Simulation summary

Pt7SnGe2 [I4/mmm] by DFT-r2SCAN => formation energy -0.41 eV/atom
Fe4Ge3 [P-3m1] by DFT-r2SCAN => formation energy -0.01 eV/atom
FeB2 [Pnma] by HSEsol => formation energy 0.03 eV/atom
YPd5Ge [P4/mmm] by DFT-HSE06 => formation energy -0.95 eV/atom
IrPtAl2 [Pmmm] by DFT-HSE06 => formation energy -1.12 eV/atom
GaAlBSb3 [C222_1] by DFT (LDA) => formation energy 0.09 eV/atom
Mg2ZnCdSSe3 [Cm], 2 + 2 superlattice by PET-OMAD-S (machine-learned potential) => formation energy -0.95 eV/atom
Au3Sn [Fm-3m] by DFT-r2SCAN => formation energy 0.02 eV/atom
ZrVSi2O7 [C2] by DFT (LDA) (remark: doubtful: it includes the strain energy of another functional's geometry) => formation energy -3.05 eV/atom
AgSnGe2Se4 [Fmm2] by DFT-r2SCAN => formation energy -0.22 eV/atom
(Ba0.107Sr0.893)2In2O5 [Ima2], randomly mixed alloy by DFT-r2SCAN => formation energy -2.35 eV/atom
MgZn2CdS2Se2 [Pm] by DFT-HSE06 => formation energy -1.00 eV/atom
CaV0.125Ti0.875O3 [Pnma], random alloy by r²SCAN+U => formation energy -3.39 eV/atom
Zr4V3CrAs4 [Pmmm] by DFT-r2SCAN => formation energy -0.93 eV/atom
monoclinic SrAl2O4 by vdW-DF2 => formation energy -3.48 eV/atom; vs lab value: formation enthalpy -2338.9 kJ/mol, or -3.463 eV/atom (298 K)
Ca2Ir4GaSi3 [P-4m2] by vdW-DF3-opt2 (remark: doubtful: it includes the strain energy of another functional's geometry) => formation energy -0.84 eV/atom
Hf2CuAl [Pmmm] by DFT (LDA) => formation energy -0.21 eV/atom
SnBiO2Br [I4mm] by DFT (LDA) => formation energy -1.53 eV/atom
Zr2As2Te [Immm] by PET-OMat-S (machine-learned potential) => formation energy -0.82 eV/atom
Ac3Cd2In3 [Cmcm] by DFT-r2SCAN => formation energy -0.56 eV/atom
V2S3 [P21/c] by DFT-r2SCAN => formation energy -1.22 eV/atom
Rh2Pd3Bi4 [Pmm2] by r²SCAN+rVV10 => formation energy -0.24 eV/atom
K5Br4I [C2/m] by DFT (LDA) (remark: doubtful: it includes the strain energy of another functional's geometry) => formation energy -1.92 eV/atom
InSbTe3 [P3m1] by r²SCAN+SOC (remark: doubtful: it includes the strain energy of another functional's geometry) => formation energy -0.25 eV/atom